When Ba1 Ga1 Sr1 Zn1 in F-43m is calculated with r²SCAN, the energy above the ground-state hull is 78 meV per atom, the E_coh is 2.31 eV atom⁻¹, the DOS(EF) is 0.89 per eV per atom, the unenhanced Sommerfeld coefficient γ is 8.36 mJ/(mol K²) and the ρ is 4.73 g/cc.

When La1 N3 Ta1 Zr1 in P21/m is calculated with r²SCAN, the energy above the ground-state hull is 54 meV per atom, the E_coh is 6.93 eV atom⁻¹, the DOS(EF) is 0.29 per eV per atom, the unenhanced Sommerfeld coefficient γ is 4.08 mJ/(mol K²), the ρ is 9.39 g/cc and the formation energy with SOC is -1.608 eV atom⁻¹.

When Fe4 In1 Rh5 in P4/mmm is calculated with r²SCAN, the energy above the ground-state hull is 3 meV per atom, the E_coh is 5.11 eV atom⁻¹, the DOS(EF) is 0.53 per eV per atom, the unenhanced Sommerfeld coefficient γ is 12.6 mJ/(mol K²) and the ρ is 10.07 g/cc.

When Ag7Zn2Al3 in P2/m is calculated with r²SCAN, the energy above the ground-state hull is 75 meV per atom, the E_coh is 2.80 eV atom⁻¹, the DOS(EF) is 0.27 per eV per atom, the unenhanced Sommerfeld coefficient γ is 7.7 mJ/(mol K²) and the ρ is 8.07 g/cc.

When FeIr3 in Cmmm is calculated with r²SCAN, the energy above the ground-state hull is 7 meV per atom, the E_coh is 6.62 eV atom⁻¹, the DOS(EF) is 0.80 per eV per atom, the unenhanced Sommerfeld coefficient γ is 7.52 mJ/(mol K²), the ρ is 19 g/cc and the formation energy with SOC is -0.111 eV atom⁻¹. As measured, FeIr3 (chengdeite, Pm-3m) has a density of 19.3 g/cm³ (X-ray density).

When F8 Hf1 Li2 Na1 in I-4 is calculated with r²SCAN, the energy above the ground-state hull is 58 meV per atom, the E_coh is 4.71 eV atom⁻¹, the DOS(EF) is 0.64 per eV per atom, the unenhanced Sommerfeld coefficient γ is 18.1 mJ/(mol K²), the ρ is 4.45 g/cc and the formation energy with SOC is -3.241 eV atom⁻¹.

We ran r2SCAN+rVV10 on Ac4 Bi2 N2 S1 in C2/m and found that its energy above the ground-state hull is 17 meV per atom, its E_coh is 5.21 eV atom⁻¹, its DOS(EF) is 0.16 per eV per atom, its unenhanced Sommerfeld coefficient γ is 3.42 mJ/(mol K²), its ρ is 8.43 g/cc and its formation energy with SOC is -1.533 eV atom⁻¹.

We ran r²SCAN on B1 Co1 Hf1 Ru2 in P4/mmm and found that its energy above the ground-state hull is 55 meV per atom, its E_coh is 6.46 eV atom⁻¹, its DOS(EF) is 0.40 per eV per atom, its unenhanced Sommerfeld coefficient γ is 4.75 mJ/(mol K²), its ρ is 11.49 g/cc and its formation energy with SOC is -0.482 eV atom⁻¹.

When Co1 Ge2 in C2/m is calculated with r²SCAN, the energy above the ground-state hull is 115 meV per atom, the E_coh is 4.12 eV atom⁻¹, the DOS(EF) is 0.50 per eV per atom, the unenhanced Sommerfeld coefficient γ is 3.51 mJ/(mol K²) and the ρ is 7.92 g/cc. When Co1 Ge2 (face-centered orthorhombic) is measured, the density is 7.5 g/cm³.

We ran r²SCAN on Al2 Ba1 In2 in P4/nmm and found that its energy above the ground-state hull is 18 meV per atom, its E_coh is 3.18 eV atom⁻¹, its DOS(EF) is 0.22 per eV per atom, its unenhanced Sommerfeld coefficient γ is 2.60 mJ/(mol K²) and its ρ is 5.24 g/cc.

We ran r2SCAN+rVV10 on As2 Pb2 Sr1 in R-3m and found that its energy above the ground-state hull is 0.0 meV per atom, its E_coh is 3.54 eV atom⁻¹, its DOS(EF) is 0.003 per eV per atom, its unenhanced Sommerfeld coefficient γ is 0.040 mJ/(mol K²), its ρ is 7.22 g/cc and its formation energy with SOC is -0.644 eV atom⁻¹.

We ran r²SCAN on Ni1 Pt2 in Cmcm and found that its energy above the ground-state hull is 28 meV per atom, its E_coh is 5.44 eV atom⁻¹, its DOS(EF) is 0.97 per eV per atom, its unenhanced Sommerfeld coefficient γ is 6.84 mJ/(mol K²), its ρ is 17.81 g/cc and its formation energy with SOC is -0.087 eV atom⁻¹.

We ran r²SCAN on Al3 Fe1 Ge2 Sc3 in P-62m and found that its energy above the ground-state hull is 0.0 meV per atom, its E_coh is 4.61 eV atom⁻¹, its DOS(EF) is 0.16 per eV per atom, its unenhanced Sommerfeld coefficient γ is 3.42 mJ/(mol K²) and its ρ is 4.53 g/cc.

When Fe2 Mo1 Pt3 in P4/mmm is calculated with r²SCAN, the energy above the ground-state hull is 12 meV per atom, the E_coh is 5.66 eV atom⁻¹, the DOS(EF) is 0.53 per eV per atom, the unenhanced Sommerfeld coefficient γ is 7.50 mJ/(mol K²), the ρ is 15.34 g/cc and the formation energy with SOC is -0.321 eV atom⁻¹.

When Cu1 Mg2 Sc3 in P4/mmm is calculated with r²SCAN, the energy above the ground-state hull is 14 meV per atom, the E_coh is 3.34 eV atom⁻¹, the DOS(EF) is 0.64 per eV per atom, the unenhanced Sommerfeld coefficient γ is 9.06 mJ/(mol K²) and the ρ is 3.20 g/cc.

When C2 S1 Sb1 Sc4 in P-6m2 is calculated with r²SCAN, the energy above the ground-state hull is 1 meV per atom, the E_coh is 5.82 eV atom⁻¹, the DOS(EF) is 0.16 per eV per atom, the unenhanced Sommerfeld coefficient γ is 2.96 mJ/(mol K²), the ρ is 4.45 g/cc and the formation energy with SOC is -1.214 eV atom⁻¹.

When C1 In1 Mn1 Y2 in P4/mmm is calculated with r²SCAN, the energy above the ground-state hull is 0.0 meV per atom, the E_coh is 4.82 eV atom⁻¹, the DOS(EF) is 0.38 per eV per atom, the unenhanced Sommerfeld coefficient γ is 4.55 mJ/(mol K²) and the ρ is 5.92 g/cc.

We ran r²SCAN on Au2 La8 Ni1 in C2/m and found that its energy above the ground-state hull is 34 meV per atom, its E_coh is 4.28 eV atom⁻¹, its DOS(EF) is 0.88 per eV per atom, its unenhanced Sommerfeld coefficient γ is 22.9 mJ/(mol K²), its ρ is 7.86 g/cc and its formation energy with SOC is -0.386 eV atom⁻¹.

When Co2NiIrAl4 in R-3m is calculated with r²SCAN, the energy above the ground-state hull is 6 meV per atom, the E_coh is 5.16 eV atom⁻¹, the DOS(EF) is 0.20 per eV per atom, the unenhanced Sommerfeld coefficient γ is 3.84 mJ/(mol K²), the ρ is 8.08 g/cc and the formation energy with SOC is -0.703 eV atom⁻¹.

We ran r²SCAN on Au1 Cu1 Ti1 Zn1 in F-43m and found that its energy above the ground-state hull is 64 meV per atom, its E_coh is 3.61 eV atom⁻¹, its DOS(EF) is 0.46 per eV per atom, its unenhanced Sommerfeld coefficient γ is 4.36 mJ/(mol K²), its ρ is 10.58 g/cc and its formation energy with SOC is -0.265 eV atom⁻¹.

We ran r²SCAN on Ge1 Pd1 Si2 Sr1 in I4mm and found that its energy above the ground-state hull is 27 meV per atom, its E_coh is 4.35 eV atom⁻¹, its DOS(EF) is 0.32 per eV per atom, its unenhanced Sommerfeld coefficient γ is 3.75 mJ/(mol K²) and its ρ is 5.55 g/cc.

We ran r²SCAN on Ba2Pd3Sn4Ge in P-4m2 and found that its energy above the ground-state hull is 43 meV per atom, its E_coh is 3.99 eV atom⁻¹, its DOS(EF) is 0.45 per eV per atom, its unenhanced Sommerfeld coefficient γ is 10.6 mJ/(mol K²), its ρ is 7.59 g/cc and its formation energy with SOC is -0.658 eV atom⁻¹.

When Ir1 Ni1 Te6 in R-3 is calculated with r²SCAN, the energy above the ground-state hull is 122 meV per atom, the E_coh is 3.29 eV atom⁻¹, the DOS(EF) is 0.56 per eV per atom, the unenhanced Sommerfeld coefficient γ is 10.56 mJ/(mol K²), the ρ is 8.56 g/cc and the formation energy with SOC is -0.112 eV atom⁻¹.

When In1 Sb1 Zr1 in P4/nmm is calculated with r2SCAN+rVV10, the energy above the ground-state hull is 68 meV per atom, the E_coh is 4.31 eV atom⁻¹, the DOS(EF) is 0.41 per eV per atom, the unenhanced Sommerfeld coefficient γ is 2.91 mJ/(mol K²), the ρ is 7.43 g/cc and the formation energy with SOC is -0.504 eV atom⁻¹.